First-principles data

AlTiSe3 in Pnma
functional: r²SCAN
remark: the magnetic order is undecided
magnetic moment: 0.00 μB/formula unit

AgTiO2F in Ima2
functional: optB86b-vdW
total magnetic moment: 0.00 μB per formula unit